Computed values

| Compound | Space group | Theory | Calculated band gap [eV] |
|---|---|---|---|
| InH4F | C2/c | HSE06 hybrid DFT | 0.00 |
| Zn2(O2)(SeO4)2 | P2_1/c | HSE06 hybrid DFT | 4.90 |
| Ti4AuIn3 | P4/mmm | optB88-vdW | 0.00 |
| Y3Al4 | Cmcm | r2SCAN meta-GGA | 0.00 |